Simulation summary

According to DFT (r2SCAN), Sr2MnZn2As2O2 (space group I4/mmm) has a d(log moment)/d(log volume) of 0.14 and a K of 68.6 GPa.

According to DFT (r2SCAN), Ca2AgSi (space group Fm-3m) has an E_f of -0.39 eV per atom.

According to hybrid DFT (HSE06), the (10-11) surface plane of RhPt2Al4 (space group R-3m) (10.8 Å thick film) (remark: doubtful: it includes the strain energy of another functional's geometry) has a surface energy σ of 1.81 J m⁻².

At the DFT (r2SCAN) level, Sc5Pd2Al4 (space group Pbam) shows a volume-specific absorption cross-section σ_abs/V of a small sphere in H₂O (400–700 nm) of 17 μm²/μm³ and a volume-specific absorption cross-section σ_abs/V of a small sphere in H₂O (700–1350 nm) of 5.3 μm²/μm³.

According to SevenNet-0 (machine-learned potential), a Li dopant on an Ag site in wurtz-stannite Ag2CdSnS4 (1 out of 8) has a substitution energy of -2.04 eV.

According to r2SCAN shifted to the HSE06 gap, Sn6SiO8 (space group P6_3mc) has a refractive index in the long-wavelength limit of 2.25, a high-frequency dielectric constant of 5.08, a n(589 nm) of 2.43, a long-wavelength birefringence of 0.052, a birefringence (λ = 589 nm) of 0.097 and an absorption threshold for vertical transitions at α = 1 μm⁻¹ of 2.65 eV.

According to DFT (r2SCAN), Ca3NiZn2 (space group Pnma) has a product of resistivity and electron mean free path along the least favourable axis of 30.5 ×10⁻¹⁶ Ω m².

At the DFT (r2SCAN) level, spinel MgSc2Se4 (space group Fd-3m) shows a V/N of 24.9 A^3/atom.

According to PET-OMat-S (machine-learned potential), Ni2AuCuIn8 (space group P422) (remark: without LO-TO splitting) has a top zone-centre optical mode of 186 1/cm.

At the DFT (r2SCAN) level, BaAu3Cd2 (space group Pnma) shows an E_f of -0.53 eV per atom.

According to DFT (r2SCAN), Sc3AlO6 (space group R-3) has a Fröhlich coupling constant for electrons of 3.86, a large-polaron binding energy Ep (electrons) of 365.5 meV, a dimensionless Fröhlich parameter α (holes) of 3.63, a large-polaron binding energy Ep (holes) of 342.3 meV and a clamped-ion dielectric constant ε∞ for polaron modeling of 4.01.

According to r2SCAN+rVV10, Ag2HgSI2 (space group Cmc2_1) has a hole effective mass along the a axis of 1.3 mₑ, a hole effective mass along the b axis of 1.8 mₑ and a c-axis hole mass mh,c of 2.2 mₑ.

According to r2SCAN+rVV10, Sn2SSeTe2 (space group P3m1) (+2% biaxial strain in the (0001) plane) has a V/N of 28.4 A^3/atom.

At the DFT (r2SCAN) level, V5CrFe4 (space group P4/mmm) shows an E_f of -0.07 eV per atom.

At the r2SCAN+rVV10 level, the Fm-3m Yb (111)/P-6m2 GaSe (0001) interface shows a minimum interfacial distance of 3.01 Å and an interface dipole barrier of -1.29 eV.

According to DFT (r2SCAN), Sc4TiO4Se4 (space group C2/m) has an E_f of -2.74 eV per atom.

At the r2SCAN+U level, brownmillerite-type Ca2MnFeO5 (at a temperature of 300 K) shows a phononic part of the thermal conductivity for heat flow along the crystallographic a axis of 4.2 W/(m K), a b-direction phonon thermal conductivity kph of 4.0 W/(m K) and a lattice thermal conductivity along the c axis of 4.6 W/(m K).

At the r2SCAN+rVV10 level, a random alloy of HgTeS (51.4% S) (space group F-43m) shows a ΔE_mix of 19.6 meV per atom, an interaction parameter Ω of 0.157 eV per shared site, a calculated density of 7.82 g/cm³ and a (V − V_Vegard)/V_Vegard of -0.6 %.

According to DD-r2SCANH+SOC, BaYCuSe3 (space group Cmcm) (under biaxial strain of -2% in the (001) plane) has a calculated band gap of 1.93 eV.

At the MACE-MPA-0 (machine-learned potential) level, PbBi2O6 (space group P-31m) shows an incompressibility of 66 GPa.

According to DFT (r2SCAN), HfZr2Sb3 (space group Cmcm) has a total spin magnetic moment with spin-orbit coupling of 0.36 μB per formula unit.

At the DFT-PBEsol level, PtAl4Ga (space group P4/mmm) shows a N(E) within ~0.2 eV of EF of 0.261 states/eV per atom, a VRH shear modulus G of 44.61 GPa, a VRH-averaged elastic modulus E of 116.8 GPa, an elastic tensor component C11 of 147.3 GPa, an elastic tensor component C12 of 81.76 GPa and an elastic tensor component C13 of 80.34 GPa.

According to DFT (r2SCAN), CuReO4 (space group I4_1cd) has an electron effective mass in the ab plane of 5.7 mₑ and an electron effective mass me* along the c direction of 10 mₑ.

According to DFT (r2SCAN), the 99Ru Mössbauer spectrum of MgCd2RuO6 (space group P2_1/c) has an isomeric shift of ruthenium referred to Ru metal of 0.29 mm/s, a signed quadrupole coupling constant (QCC) of Ru of 0.15 mm/s, an EFG Vzz (Ru) of 1.88 ×10²¹ V/m² and an EFG asymmetry (Ru) of 0.20.

According to r2SCAN+DMFT at 600 K with a fixed double counting, ordered Hf0.5Zr0.5Mn2 (space group R3m) (double counting: fixed, bands: r2scan, kelvin: 600) has a magnetic-ion contribution to the states at the poorer edge of the DMFT gap (0 if there is no gap or a wide band sets it) of 0.00 %.

According to r2SCAN with HSE06 band edges, H at an interstitial site in CaBi2O4 (space group C2/m) (remark: further charges may be stable) has a free-to-bound emission linewidth at room temperature (hole capture in charge state 0) of 0.61 eV.

According to DFT (r2SCAN), Ca2Au5Zn4 (space group Immm) has an ωp of 4.54 eV, a r.m.s. Fermi speed of 6.66 ×10⁵ m/s, a figure of merit ρ0λ of 17.4 ×10⁻¹⁶ Ω m², an ωp,min of 3.52 eV, a ħω_p (max) of 5.60 eV and a ρλ product along the best axis of 12.8 ×10⁻¹⁶ Ω m².

According to MACE-MPA-0 (machine-learned potential), U3Si2B2 (space group I4/mmm) has a VRH shear modulus G of 44.25 GPa, a VRH-averaged elastic modulus E of 113.1 GPa, an elastic tensor component C11 of 185.7 GPa, an elastic tensor component C12 of 139.9 GPa, an elastic tensor component C13 of 45.17 GPa and an elastic tensor component C33 of 75.16 GPa.

According to DFT (r2SCAN), Er2OS2 (space group P2_1/c) has an εs of 16.4.

According to GAM, Ba2Ga2SnGeSb6 (space group Pm) has a V/N of 37.2 A^3/atom.

At the DFT (r2SCAN) level, ordered TiIn0.5Ga0.5 (space group P4/mmm) shows an ε2^inter(0.5 eV) of 28, an ε2^inter(0.75 eV) of 18, an ε2^inter(1 eV) of 19, an ε2^inter(1.25 eV) of 22, an ε2^inter(1.5 eV) of 19 and an ε2^inter(2 eV) of 17.

At the DFT (r2SCAN) level, orthorhombic Cu2ZnSiS4 shows an average total dielectric constant (electronic + ionic) of 8.8, a mean energy ⟨ħω⟩ of the polar phonon modes of 40 meV and a mean phonon energy of 30 meV.